Calculated properties

When MgUI$_6$ (magnesium uranium iodide) in P$\bar{3}$1m, trigonal is calculated with r²SCAN+rVV10, the energy separation to the next valence band of the same spin is 0.05 eV.
When the (11$\bar{2}$0) facet of Ca$_3$WO$_6$ (tricalcium tungstate) in R$\bar{3}$, rhombohedral (terminated by a half layer of O, with Ca, CaO$_2$, 2 O, 2 W, 2 O, CaO$_2$, Ca, 2 O and 2 Ca beneath, from the bulk band edges) is calculated with HSE06, the surface electron affinity χ is 1.75 eV.
We ran r²SCAN shifted to the HSE06 gap on Sr2ScOsO6 in P21/c and found that its n (E ∥ b, λ = 589 nm) is 2.39, its refractive index for 589 nm light polarised at an angle of 3° to the a-axis is 2.39 and its RI at 589 nm (close to the ab-plane normal) is 2.53.
When RuSeS in Fdd2, orthorhombic is calculated with r²SCAN shifted to the HSE06 gap, the long-wavelength limit of the optical refractive index n$_∞$ is 3.74, the ε$_∞$ is 14.0, the refractive index n (λ = 589 nm) is 4.70, the double refraction at long wavelengths is 0.297, the birefringence at 589 nm is 0.808 and the direct absorption onset at α = 1 μm⁻¹ is 2.06 eV.